Computed values

Rh [Fm-3m] by r²SCAN -> cell volume V (4 atoms) 55.07 Å³, volume per atom 13.77 Å³
LiSr2PtN2 [Pmmm] by r²SCAN -> cell volume V (6 atoms) 111.8 Å³, volume per atom 18.63 Å³
Cs3CeAc3S8 [R-3m, rhombohedral] by r2SCAN+rVV10 -> cell volume V (hexagonal axes) 1610 Å³, number of atoms in the cell 45, volume per atom 35.78 Å³
CoAuCu2Sn4 [P3m1] by PET-OMat-S (machine-learned potential) -> cell volume V 157.2 Å³, number of formula units Z 1